DFT results

compound  symmetry  case  method  result
Ba5OS4  R-3m  -  a learned potential, harmonic, on a structure that the potential relaxed and DFT didn't  MLIP ratio of the top to the bottom of the first phonon gap (1 if gapless) 1; zero-point vibrational energy (ZPVE) from a machine-learning interatomic potential 26.0 meV per atom; vibrational entropy at 298 K by a learned potential 387 J/(mol K)
SrP  P-62m  -  a learned potential, harmonic, on a structure that the potential relaxed and DFT didn't  MLIP ratio of the top to the bottom of the first phonon gap (1 if gapless) 1.37; zero-point vibrational energy (ZPVE) from a machine-learning interatomic potential 32.9 meV per atom; vibrational entropy at 298 K by a learned potential 65.2 J/(mol K)
Lu2MoO6  C2/c  -  a learned potential, harmonic, on a structure that the potential relaxed and DFT didn't  MLIP ratio of the top to the bottom of the first phonon gap (1 if gapless) 1.07; zero-point vibrational energy (ZPVE) from a machine-learning interatomic potential 67.8 meV per atom; vibrational entropy at 298 K by a learned potential 184.5 J/(mol K)
SrAgNbO4  C2/c  -  PET-MAD, harmonic, on a structure that the potential relaxed and DFT didn't  MLIP ratio of the top to the bottom of the first phonon gap (1 if gapless) 1.13; zero-point vibrational energy (ZPVE) from a machine-learning interatomic potential 56.4 meV per atom; vibrational entropy at 298 K by a learned potential 179.9 J/(mol K)
ZrO(C2O4)  C2/c  -  PET-MAD, harmonic, on a structure that the potential relaxed and DFT didn't  MLIP ratio of the top to the bottom of the first phonon gap (1 if gapless) 1.11; zero-point vibrational energy (ZPVE) from a machine-learning interatomic potential 106.2 meV per atom; vibrational entropy at 298 K by a learned potential 129.6 J/(mol K)
ZnSc2CrO6  P-1  -  PET-OMat, harmonic, on a structure that the potential relaxed and DFT didn't  MLIP ratio of the top to the bottom of the first phonon gap (1 if gapless) 1; zero-point vibrational energy (ZPVE) from a machine-learning interatomic potential 64.3 meV per atom; vibrational entropy at 298 K by a learned potential 186 J/(mol K)
SrRh2Ge4  P6_3/mmc  -  PET-MAD, harmonic, on a structure that the potential relaxed and DFT didn't  MLIP ratio of the top to the bottom of the first phonon gap (1 if gapless) 1; zero-point vibrational energy (ZPVE) from a machine-learning interatomic potential 26.8 meV per atom; vibrational entropy at 298 K by a learned potential 254.8 J/(mol K)
InTe2  Pmma  -  PET-MAD, harmonic, on a structure that the potential relaxed and DFT didn't  MLIP ratio of the top to the bottom of the first phonon gap (1 if gapless) 1.04; zero-point vibrational energy (ZPVE) from a machine-learning interatomic potential 18.5 meV per atom; vibrational entropy at 298 K by a learned potential 144.6 J/(mol K)
Ba2Pd7  R-3m  -  a learned potential, harmonic, on a structure that the potential relaxed and DFT didn't  MLIP ratio of the top to the bottom of the first phonon gap (1 if gapless) 1; zero-point vibrational energy (ZPVE) from a machine-learning interatomic potential 22.2 meV per atom; vibrational entropy at 298 K by a learned potential 372.6 J/(mol K)
Fe3Ru3Ag  Pmm2  -  PET-OMat, harmonic, on a structure that the potential relaxed and DFT didn't  MLIP ratio of the top to the bottom of the first phonon gap (1 if gapless) 1; zero-point vibrational energy (ZPVE) from a machine-learning interatomic potential 34.7 meV per atom; vibrational entropy at 298 K by a learned potential 211.4 J/(mol K)
Zn2BeS3  Cmc2_1  element: Be  a learned potential, harmonic, on a structure that the potential relaxed and DFT didn't  MLIP ratio of the top to the bottom of the first phonon gap (1 if gapless) 1.15; zero-point vibrational energy (ZPVE) from a machine-learning interatomic potential 52.1 meV per atom; vibrational entropy at 298 K by a learned potential 144.0 J/(mol K); Be phonon band center (MLIP) 501 cm⁻¹; one-dimensional root-mean-square displacement of beryllium at 298 K (MLIP) 0.092 Å
Sr2VO4F  P2_1/c  -  PET-MAD, harmonic, on a structure that the potential relaxed and DFT didn't  MLIP ratio of the top to the bottom of the first phonon gap (1 if gapless) 1.08; zero-point vibrational energy (ZPVE) from a machine-learning interatomic potential 59.6 meV per atom; vibrational entropy at 298 K by a learned potential 195.2 J/(mol K)